{"formula": "HfY2N3", "sg": "P-3m1", "xc": "r2SCAN", "volume of the conventional unit cell [Å³]": 80.52, "number of atoms in the cell": 6, "volume per atom [Å³]": 13.42}
{"formula": "AlCu2Pt2", "sg": "I4/mmm", "xc": "r2SCAN", "volume of the conventional unit cell (Z = 2) [Å³]": 133.2}
{"formula": "NpBa2O5", "sg": "C2/c", "xc": "r²SCAN+U", "volume of the conventional unit cell [Å³]": 577.3, "number of atoms in the cell": 32}
{"formula": "SrMg2ZnIn", "sg": "I4mm", "xc": "r2SCAN", "volume of the conventional unit cell (10 atoms) [Å³]": 260.5, "volume per atom [Å³]": 26.05}